Calculated properties

According to r2SCAN meta-GGA, protactinium neptunium vanadium oxide (PaNpVO6) (space group P-31c) has a calculated E_g^dir of 0.36 eV and a calculated band gap with SOC of 0.39 eV.
At the HSE06 hybrid DFT level, ZnFe2O4 (space group R3m) shows a calculated E_g^dir of 3.13 eV. Experiment gives ZnFe2O4 (spinel, Fd-3m) a smallest direct gap of 2.3 eV (optical).
According to HSE06 hybrid DFT, Ba4In2Te2Se5 (space group Pnma) has a calculated E_g^dir of 2.39 eV.
According to HSE06 hybrid DFT, SrVSi2O7 (space group Cmcm) has a calculated E_g^dir of 4.55 eV.
According to HSE06 hybrid DFT, C10H10BiBr5N2 (space group P-1) has a calculated E_g^dir of 2.28 eV, a calculated band gap with SOC of 2.15 eV and a calculated E_g^dir (with SOC) of 2.17 eV.
At the HSE06 hybrid DFT level, Cs2Pd3S4 (space group Fmmm) shows a calculated E_g^dir of 2.49 eV and a calculated band gap with SOC of 2.36 eV.
According to HSE06 hybrid DFT, LiTlNpCl5 (space group C2/c) has a calculated E_g^dir of 3.80 eV.
According to HSE06 hybrid DFT, Na2Mo2O7 (space group P-1) has a calculated E_g^dir of 5.34 eV and a calculated band gap with SOC of 5.26 eV.
At the r2SCAN meta-GGA level, copper zirconium selenide (Cu2ZrSe3) (space group C2/m) shows a calculated E_g^dir of 0.68 eV.
At the r2SCAN meta-GGA level, LiAg4F5 (space group I4) shows a calculated E_g^dir of 0.73 eV.
At the r2SCAN meta-GGA level, potassium beryllium fluoride (K3BeF5) (space group I4/mcm) shows a calculated E_g^dir of 7.34 eV.
At the HSE06 hybrid DFT level, Cu2ZnSnTeSe3 (space group Cm) shows a calculated E_g^dir of 0.53 eV, a calculated band gap with SOC of 0.44 eV and a calculated E_g^dir (with SOC) of 0.44 eV.